Formula	Symmetry	Theory	Result
CoPd3	Cmmm	PBEsol	unit cell volume 110.0 Å³; number of atoms in the cell 8; volume per atom 13.75 Å³
TlLuAu2Br6	P1	HSEsol	conventional cell volume (10 atoms) 346.1 Å³; volume per atom 34.61 Å³